Calculated properties

When SrPd2Sn2 (I4/mmm, #139) is calculated with r2SCAN meta-GGA, the mean Bader charge (Sr) is 1.45 e, the mean Bader charge (Pd) is -0.77 e and the mean Bader charge (Sn) is 0.04 e.

When Sr2CoPdAs4 (Amm2, #38) is calculated with r2SCAN meta-GGA, the mean Bader charge (Sr) is 1.43 e, the mean Bader charge (Co) is 0.12 e, the mean Bader charge (Pd) is -0.41 e and the mean Bader charge (As) is -0.64 e.

When α-molybdenum disilicide is calculated with r2SCAN meta-GGA, the mean Bader charge (Mo) is 0.16 e and the mean Bader charge (Si) is -0.08 e.

We ran r²SCAN+U+rVV10 on Mo2NCl7 (P-1, #2) and found that its mean Bader charge (Mo) is 2.12 e, its mean Bader charge (N) is -0.88 e and its mean Bader charge (Cl) is -0.48 e.

When NaCu2CoF6 (P1) is calculated with r²SCAN+U, the mean Bader charge (Na) is 0.90 e, the mean Bader charge (Cu) is 1.12 e, the mean Bader charge (Co) is 1.54 e and the mean Bader charge (F) is -0.78 e.

We ran r²SCAN+rVV10 on Rb2KPaCl8 (P2/m) and found that its mean Bader charge (Rb) is 0.87 e, its mean Bader charge (K) is 0.89 e, its mean Bader charge (Pa) is 2.67 e and its mean Bader charge (Cl) is -0.66 e.

When Sr3AgSn2 (Pnma) is calculated with r2SCAN meta-GGA, the mean Bader charge (Sr) is 1.35 e, the mean Bader charge (Ag) is -0.81 e and the mean Bader charge (Sn) is -1.61 e.

When LiVN2 (Pna21) is calculated with r2SCAN meta-GGA, the mean Bader charge (Li) is 0.89 e, the mean Bader charge (V) is 2.00 e and the mean Bader charge (N) is -1.45 e.